Calculated properties

r2SCAN run on MgPt2RhO6 in Cmmm, orthorhombic finished: Rh local moment = 0.23 μB